Simulation summary

WNb2S6 (space group P-6m2), at 0.5 GPa by r2SCAN+D3(BJ) => unit-cell parameter a 3.269 angstrom, lattice parameter c 18.55 angstrom, ρ 5.436 g/cm^3, ⟨d_NN⟩ 2.444 angstrom, shortest S–X distance (X in the first shell) 2.426 angstrom, d_max from S to its first coordination shell 2.458 angstrom